Computed values

At the HSE06+D3 level, paraelectric Sn2P2Se6 shows a total magnetization per formula unit of 0.00 μB.